{"compound": "orthorhombic AuY2Se", "space_group": "No. 63", "method": "r2SCAN meta-GGA", "E_f [eV atom⁻¹]": -1.50}
{"compound": "tetragonal Ir2RuScB", "space_group": "No. 123", "method": "r2SCAN meta-GGA", "E_f [eV atom⁻¹]": -0.66}
{"compound": "In7As5S3", "space_group": "Cm", "method": "r2SCAN+rVV10", "E_f [eV atom⁻¹]": -0.45}
{"compound": "monoclinic Y6AsBi3Sb2", "space_group": "No. 5", "method": "TM", "remark": "doubtful: it includes the strain energy of another functional's geometry", "E_f [eV atom⁻¹]": -1.14}
{"compound": "hexagonal FeSc6S2", "space_group": "No. 189", "method": "r2SCAN meta-GGA", "E_f [eV atom⁻¹]": -0.82}
{"compound": "tetragonal Au3Sc", "space_group": "No. 139", "method": "r2SCAN meta-GGA", "E_f [eV atom⁻¹]": -0.64}
{"compound": "cubic GaRu16Si15", "space_group": "No. 225", "method": "r2SCAN meta-GGA", "E_f [eV atom⁻¹]": -0.64}
{"compound": "rhombohedral Ir6Y7", "space_group": "No. 166", "system": "non-spin-polarized", "method": "r2SCAN meta-GGA", "E_f [eV atom⁻¹]": -0.78}
{"compound": "trigonal Hf2ZrSe4Te2", "space_group": "No. 156", "method": "optB88-vdW", "E_f [eV atom⁻¹]": -1.30}
{"compound": "B11 AuTi", "space_group": "No. 129", "method": "r2SCAN meta-GGA", "E_f [eV atom⁻¹]": -0.47}
{"compound": "tetragonal Al5Zn", "space_group": "No. 123", "method": "r2SCAN meta-GGA", "E_f [eV atom⁻¹]": 0.01}
{"compound": "orthorhombic Ti3WTa2", "space_group": "No. 38", "method": "r2SCAN meta-GGA", "E_f [eV atom⁻¹]": 0.04}
{"compound": "Cr0.75Ru0.25O2", "space_group": "P42/mnm", "system": "random alloy", "method": "r2SCAN+U", "E_f [eV atom⁻¹]": -1.88}
{"compound": "tetragonal Ti5O4", "space_group": "No. 87", "method": "r2SCAN meta-GGA", "E_f [eV atom⁻¹]": -2.39}
{"compound": "orthorhombic Ir2LaBaGe6", "space_group": "No. 38", "method": "DFT (PBEsol)", "E_f [eV atom⁻¹]": -0.68}
{"compound": "cubic ZrCaO3", "method": "DFT (PBEsol)", "E_f [eV atom⁻¹]": -3.19, "measured": "ZrCaO3 (Pnma): formation enthalpy = -1765.2 kJ/mol (298 K)"}
{"compound": "orthorhombic CuCsTe3Se", "space_group": "No. 19", "method": "r2SCAN+rVV10", "E_f [eV atom⁻¹]": -0.45}
{"compound": "triclinic C12H11CdCl2N5O3", "space_group": "No. 2", "method": "r2SCAN+rVV10", "E_f [eV atom⁻¹]": -0.20}
{"compound": "trigonal NiTeS", "space_group": "No. 156", "method": "HSE06+D3(BJ)", "remark": "doubtful: it includes the strain energy of another functional's geometry", "E_f [eV atom⁻¹]": -0.37}
{"compound": "monoclinic MnCuSr3O6", "space_group": "No. 15", "method": "r2SCAN+U", "E_f [eV atom⁻¹]": -2.46}
{"compound": "orthorhombic Zr2O3", "space_group": "No. 62", "method": "r2SCAN+rVV10", "E_f [eV atom⁻¹]": -3.44}
{"compound": "monoclinic VNbS3", "space_group": "No. 11", "method": "r2SCAN+rVV10", "E_f [eV atom⁻¹]": -1.26}
{"compound": "rhombohedral In2CdSiO6", "space_group": "No. 146", "method": "r2SCAN meta-GGA", "E_f [eV atom⁻¹]": -1.96}
{"compound": "rhombohedral Ni8Y3La", "space_group": "No. 160", "method": "r2SCAN meta-GGA", "E_f [eV atom⁻¹]": -0.33}
{"compound": "rhombohedral Ge5Te6", "space_group": "No. 166", "method": "HSEsol", "E_f [eV atom⁻¹]": -0.04}
{"compound": "trigonal CrGaAg2O4", "space_group": "No. 164", "method": "r2SCAN+U", "E_f [eV atom⁻¹]": -1.57}
{"compound": "hexagonal HgAgHf4N2", "space_group": "No. 187", "system": "m/n superlattice, m = 1, n = 1", "method": "OFR2", "E_f [eV atom⁻¹]": -1.06}
{"compound": "GaSc2InN4", "space_group": "P2/m", "method": "MACE-MPA-0 (machine-learned potential)", "E_f [eV atom⁻¹]": -0.88}
{"compound": "cubic AuCrMg2", "space_group": "No. 225", "method": "r2SCAN meta-GGA", "E_f [eV atom⁻¹]": -0.21}
{"compound": "Co2Sn3S3", "space_group": "R-3", "method": "r2SCAN meta-GGA", "E_f [eV atom⁻¹]": -0.40}
{"compound": "tetragonal ordered NaAl0.5Ga0.5S2", "space_group": "No. 82", "method": "HSE06 hybrid DFT", "E_f [eV atom⁻¹]": -1.20}
{"compound": "monoclinic IrTiGaO5", "space_group": "No. 9", "method": "r2SCAN+U", "E_f [eV atom⁻¹]": -2.08}